VTi2B6 (P6/mmm) by r2SCAN -> permittivity at 633 nm (ε1) -0.56, permittivity at 633 nm (ε2) 26
Cs3V4O8(TeO3)2Cl (Pnnm) by r2SCAN+U -> mean field temperature 16 K, Curie Weiss temperature -16 K, magnon bandwidth 8.3 meV, fastest magnon speed 6.7 km/s
AlGaZnTe2Se2 (P1), n-type carriers by HSE06 + spin-orbit coupling -> Seebeck coefficient at 900 K (doping 1e+18 per cm³) -622 μV/K, Seebeck coefficient at 900 K (doping 1e+19 per cm³) -426 μV/K, Seebeck coefficient at 900 K (doping 1e+20 per cm³) -244 μV/K, Seebeck coefficient at 900 K (doping 1e+21 per cm³) -107 μV/K
Hf4Ni4BiSb3 (P21/m) by SevenNet-l3i5 (machine-learned potential) (remark: doubtful: it includes the strain energy of another functional's geometry) -> energy relative to the Fmm2 order -1.251 meV/atom